Calculated properties

1. BiGeTe3 (#162): r²SCAN+D4 unit cell volume (10 atoms) 344.9 Å³, volume per atom 34.49 Å³
2. Fe2Nb2O7 (#12): r²SCAN+rVV10 cell volume V 290.5 Å³, number of formula units Z 2, volume per atom 13.20 Å³
3. EuGdAs (#139): DFT (r2SCAN) cell volume (Z = 4) 332.2 Å³
4. half-Heusler MgPtSb (#216): DFT-PBE unit cell volume 256.8 Å³, number of atoms in the cell 12, volume per atom 21.40 Å³
5. GeBi2Te4 (#119): DFT-PBE unit-cell volume (14 atoms) 478.7 Å³
6. Y2Co3Si (#166): DFT (r2SCAN) unit-cell volume (hexagonal axes, Z = 3) 281.2 Å³
7. Tl2Sn3Cl8 (#12): r²SCAN+rVV10 cell volume 816.4 Å³, number of formula units Z 2
8. Ni4CuSn5 (#83): TPSS cell volume V 164.8 Å³, number of atoms in the cell 10
9. HgSe (P3221): r²SCAN+rVV10 unit-cell volume 156.7 Å³, number of formula units Z 3, volume per atom 26.11 Å³
10. V3InC2 (P63/mmc): optB86b-vdW unit cell volume 141.1 Å³, number of atoms in the cell 12
11. BaCaLaNbO6 (I-4): r²SCAN+D3(BJ)-ATM unit cell volume (20 atoms) 301.2 Å³
12. TaMo5 (Cmmm): r²SCAN+D3(BJ)-ATM unit cell volume (12 atoms) 190.2 Å³, volume per atom 15.85 Å³
13. Tl3ClBr2 (P-3m1): SevenNet-l3i5 (machine-learned potential) volume of the conventional unit cell 223.4 Å³, number of atoms in the cell 6
14. BeSi2O5 (#62): DFT (r2SCAN) unit cell volume 285.1 Å³, number of formula units Z 4
15. VPd5Zn (#123): hybrid DFT (HSE06) cell volume 105.9 Å³, number of atoms in the cell 7
16. SnP (#164): DFT-PBE conventional cell volume 104.7 Å³, number of atoms in the cell 4